Computed values

r²SCAN predicts that Sc6Co5Pt (space group Cmmm) has an unsigned on-site spin magnetic moment (Sc, w/ SOC) of 0.33 μB, an unsigned on-site spin magnetic moment (Co, w/ SOC) of 1.26 μB and a net spin magnetic moment including spin–orbit interaction of 1.79 μB per formula unit.

HISS+SOC gives RaCd2Sb2 (space group P-3m1) a theoretical energy band gap of 0.49 eV.